First-principles data

orthorhombic ZnAlSbTe (space group Pmm2); r2SCAN+rVV10; calculated smallest direct band-gap energy Eg,dir: 1.22 eV
tetragonal Ba3In2O6 (space group I4/mmm); r2SCANh; calculated smallest direct band-gap energy Eg,dir: 2.73 eV; density: 6.45 g/cc; energy relative to competing phases: -16 meV per atom